Simulation summary

formula; space group; system; functional; remark; result
MnFe3Rh12; P4/mmm; -; DFT-r2SCAN; -; K0 236 GPa
Hf6MnBi2; P-62m; -; DFT-r2SCAN; -; size of the spin moment per manganese atom with spin-orbit interaction included 2.71 μB
Bi5O5ICl4; P4/ncc; -; r²SCAN+rVV10; -; net spin moment 0.00 μB per atom
BaPr2Sc2O7; P42/mnm; -; DFT-r2SCAN; -; "second-order elastic constant C11 233 GPa; second-order elastic constant C12 90.8 GPa; second-order elastic constant C13 106 GPa; second-order elastic constant C33 238 GPa; second-order elastic constant C44 80.0 GPa; second-order elastic constant C66 81.0 GPa"
amorphous lanthanum silicon aluminum magnesium oxide (La0.3Si0.28Al0.27Mg0.15O1.565); -; -; r²SCAN+rVV10; a learned potential made the glass; "density 4.123 g/cc; Young's modulus 87.716 GPa; mean number of nearest neighbours around a cation 5.155; average bond distance 2.100 Å; energy of formation ΔEf -3.310 eV per atom"
TaV2Ga; P4/mmm; -; DFT-r2SCAN; -; "magnitude of e²qQ/h at the V site 3.75 MHz; highest NQR transition frequency for V 0.803 MHz; principal component of the electric field gradient at the gallium site -4.61 ×10²¹ V/m²; ηQ(Ga) 0.00; magnitude of e²qQ/h at the Ga site 19.1 MHz; highest NQR transition frequency for Ga 9.53 MHz"
Y2BiS; Fd-3m; -; PET-OMat-S (machine-learned potential); -; "aggregate compressional wave velocity VP 4.119 km/s; speed of sound (shear waves, polycrystal) 2.334 km/s; Debye temperature from elastic wave velocities 260.1 K"
Cu2Ge3O8; C2/m; -; MACE-MPA-0 (machine-learned potential); not the ground state; ΔEf -1.37 eV per atom
Cs2CaMgF6; Fm-3m; -; r²SCAN+D3(BJ); without LO-TO splitting; highest phonon wavenumber at q = 0 (without LO–TO splitting) 432 cm-1
CsLiPtF6; P312; -; SevenNet-0 (machine-learned potential); -; lowest zone-center optical phonon frequency (negative if imaginary) 50.38 cm-1
SrVO3Cl; Pnma; -; DFT-r2SCAN; -; "frequency of the most intense IR-active phonon 289 cm-1; maximum IR mode intensity 1972 km/mol; total infrared intensity 4481 km/mol; highest polar LO phonon frequency 1041 cm-1"
K3Ag3MgBr8; R-3m; -; r²SCAN + SOC; -; "spin-orbit-induced spin splitting in the valence band 0.00 meV; valence-band spin-splitting coefficient α 0.00 eV Å; conduction-band spin splitting 0.00 meV; spin-splitting coefficient α for conduction electrons 0.00 eV Å"
RhNbO4; C2/m; -; r²SCAN shifted to the HSE06 gap; -; "n(589 nm) at 19° from the a axis 2.43; n(589 nm) at 37° from c 2.59; refractive index along the b axis at 589 nm 3.11"
CsMoF5; C2/c; -; r²SCAN+U; -; V/N 19.3 Å^3/atom
MnCo5; Cmmm; -; r²SCAN + SOC; -; spin magnetization μ₀M 2.20 T
hexagonal SrPd5(0001) contact to rhombohedral NaLuS2(10-14); -; -; r²SCAN+rVV10 with HSE06 band edges; this method failed a lab check: a barrier's change between two metals on one substrate; "n-type SBH 1.31 eV; p-type SBH 1.93 eV"
LaWB4; Pbam; -; DFT-r2SCAN; -; energy offset between the first and second valence bands 0.00 eV
VPtSi; Pnma; -; r²SCAN shifted to the HSE06 gap; -; "computed optical absorption onset relative to Eg 0.07 eV; direct absorption onset at α = 10 μm⁻¹ 0.83 eV; absorption coefficient at 589 nm from direct transitions 61 per μm; ideal solar cell efficiency for a 0.5 μm thick absorber with direct absorption only 11.2 %"
BaMgAl2Si; Imm2; -; DFT-HSE06; doubtful: it includes the strain energy of another functional's geometry; ΔEf -0.29 eV per atom
jacobsite (manganous ferrite); -; -; Boltzmann equation in r²SCAN; without scattering by electrons or spins; "lattice thermal conductivity anisotropy ratio κ_max/κ_min at 300 K (BTE, r2SCAN) 1.00; lattice contribution to the thermal conductivity along the least conducting axis at 300 K, calculated by solving the BTE with the r²SCAN functional 12.35 W/(m·K); average lattice thermal conductivity at 300 K (r2SCAN) 12.35 W/(m·K)"
Bi2Sb2Se3; R-3m; start: HSE06; G₀W₀@HSE06 with spin-orbit coupling; -; "G0W0 class margin 1.14 eV; signed inversion gap at the G0W0 level (negative when bands are inverted) -1.24 eV; lasting inversion energy E_inv at the G_0W_0 level -1.14 eV"
Pd4Ga3Ge; R3; -; DFT-r2SCAN; -; "second-order elastic constant C11 215 GPa; second-order elastic constant C12 97.7 GPa; second-order elastic constant C13 105 GPa; second-order elastic constant C33 225 GPa; second-order elastic constant C44 59.6 GPa; second-order elastic constant C14 2.3 GPa"
AgCuRuO4; Imma; -; DFT-r2SCAN; -; "second-order elastic constant C44 49.0 GPa; second-order elastic constant C66 10.7 GPa"
film of tetragonal MnAl(001) on tetragonal ZnSnAs2(100); -; -; r²SCAN+rVV10; -; "minimum interfacial distance 2.43 Å; interface dipole potential -0.28 eV"